Simulation summary

| formula | space group | system | theory | theoretical gap at face [eV] |
|---|---|---|---|---|
| BaP4Te2 | Pnma | (001) surface, P-terminated, with P and BaTe beneath | r2SCAN+rVV10 | 1.00 |
| Ba4HfAs4 (barium hafnium arsenide) | P4_2/nmc | (210) surface, terminated by Ba (out of BaAs), with As (out of BaAs), Ba (out of BaAs), As (out of BaAs), Ba (out of BaAs), Hf, As (out of BaAs) and BaAs beneath | r2SCAN+rVV10 | 1.03 |
| CeB2O4Cl | P-1 | (001) surface, Cl-terminated, with Ce beneath | r2SCAN+U | 1.96 |
| KSi2P3 | C2/c | (110) surface, ending in 2 P over 2 Si | r²SCAN | 0.14 |
| HfOS | P2_13 | (110) surface, S-terminated, with HfOS beneath | r²SCAN | 3.16 |